Computed values

ErBiW2O9 [Pnma] (on the r2SCAN structure) was studied in G0W0 and the Bethe-Salpeter equation, for the lowest exciton, which may be dark or indirect (remark: 4f levels left out), where its theoretical Eg,opt equals 4.13 eV.